Calculated properties

BaCo₂(PO₄)₂ [P3̄, no. 147], gap: own, wavelength: 589, thickness: 500 by r2SCAN+U with independent particles and r2SCAN+U's gap, at 589 nm => refractive index at 589 nm (for photon energies below the direct gap) 1.682, optical birefringence at λ = 589 nm (provided ħω is below the direct bandgap) 0.016
Pb₃ZnNb₂O₉ [Cm, no. 8], gap: HSE06, wavelength: 589, thickness: 500 by r2SCAN with independent particles and HSE06's gap, at 589 nm => refractive index at 589 nm (for photon energies below the direct gap) 2.454, optical birefringence at λ = 589 nm (provided ħω is below the direct bandgap) 0.100